Computed values

According to r2SCAN with HSE06 band edges, interstitial Cu in K3P6N11 in P4132 (in equilibrium with the phases into which the crystal would decompose) has a formation energy with Fermi level at valence band top (charge +1) of -0.49 eV and a formation energy with Fermi level at valence band top (charge 0) of 3.75 eV.